Simulation summary

r2SCAN with HSE06 band edges gives N on S's site in Mg2HgCdS4 (space group I-42m) (in the growth that favours it most) a formation energy with Fermi level at valence band top (charge +2) of 3.16 eV, a formation energy with Fermi level at valence band top (charge +1) of 3.60 eV and a formation energy with Fermi level at valence band top (charge -1) of 5.12 eV.
r2SCAN with HSE06 band edges gives an In-site vacancy in InLiMo3O8 (space group P3m1) (in the growth that favours it most) a formation energy with Fermi level at valence band top (charge -3) of 7.79 eV.
r2SCAN with HSE06 band edges gives interstitial N in C2CaN2S2 (space group C2/c) (in equilibrium with the phases into which the crystal would decompose) a formation energy with Fermi level at valence band top (charge +2) of 2.41 eV, a formation energy with Fermi level at valence band top (charge +1) of 2.30 eV, a formation energy with Fermi level at valence band top (charge 0) of 3.50 eV, a formation energy with Fermi level at valence band top (charge -1) of 5.79 eV, a formation energy with Fermi level at valence band top (charge -2) of 8.35 eV and a formation energy with Fermi level at valence band top (charge -3) of 12.21 eV.
r2SCAN with HSE06 band edges predicts that an Al-for-Mg substitution in AsMgPSi (space group Cc) (in the growth that favours it most) has a formation energy with Fermi level at valence band top (charge +1) of -0.60 eV and a formation energy with Fermi level at valence band top (charge 0) of 1.22 eV.
r2SCAN+rVV10 with HSE06 band edges gives a Pt-site vacancy in PtS2 (space group R-3m) (in the growth that favours it most) a formation energy with Fermi level at valence band top (charge -4) of 11.27 eV.
r2SCAN with HSE06 band edges gives a N-for-Te substitution in Cu2HfSTe2 (space group C2/m) (site 4i at 0.07 0 0.79, in the growth that favours it most) a formation energy with Fermi level at valence band top (charge 0) of 1.84 eV and a formation energy with Fermi level at valence band top (charge -1) of 1.85 eV.
r2SCAN with HSE06 band edges predicts that a Mg-on-Y antisite in spinel MgS4Y2 (in the growth that favours it most) has a formation energy with Fermi level at valence band top (charge +2) of 0.66 eV, a formation energy with Fermi level at valence band top (charge 0) of 1.47 eV and a formation energy with Fermi level at valence band top (charge -1) of 2.11 eV.
r2SCAN+rVV10 with HSE06 band edges predicts that a Ge-for-P substitution in BaP4Te2 (space group Pnma) (site 4c at 0.38 0.25 0.12, in the growth that favours it most) has a formation energy with Fermi level at valence band top (charge +1) of 0.74 eV, a formation energy with Fermi level at valence band top (charge 0) of 0.97 eV and a formation energy with Fermi level at valence band top (charge -1) of 1.30 eV.
r2SCAN with HSE06 band edges gives a La-site vacancy in Br2FLa2N (space group Ibam) (in the growth that favours it most) (remark: further charges may be stable) a formation energy with Fermi level at valence band top (charge -3) of 10.27 eV.
r2SCAN with HSE06 band edges gives interstitial Mg in ordered Mg0.2Zn0.8O (space group P3m1) (in the growth that favours it most) (remark: further charges may be stable) a formation energy with Fermi level at valence band top (charge +2) of -1.58 eV, a formation energy with Fermi level at valence band top (charge +1) of 0.92 eV and a formation energy with Fermi level at valence band top (charge 0) of 3.59 eV.
r2SCAN+rVV10 with HSE06 band edges predicts that an O-for-S substitution in S3SbTl3 (space group R3m) (in the growth that favours it most) has a formation energy with Fermi level at valence band top (charge +2) of 0.93 eV, a formation energy with Fermi level at valence band top (charge 0) of 0.57 eV and a formation energy with Fermi level at valence band top (charge -2) of 4.69 eV.
r2SCAN with HSE06 band edges predicts that an Al-on-S antisite in Al2S4Sr (space group Fddd) (site 32h at 0.0 0.25 0.67, in the growth that favours it most) (remark: further charges may be stable) has a formation energy with Fermi level at valence band top (charge +3) of -2.77 eV, a formation energy with Fermi level at valence band top (charge +2) of -0.82 eV, a formation energy with Fermi level at valence band top (charge +1) of 1.03 eV, a formation energy with Fermi level at valence band top (charge 0) of 3.53 eV, a formation energy with Fermi level at valence band top (charge -1) of 7.26 eV and a formation energy with Fermi level at valence band top (charge -2) of 10.97 eV.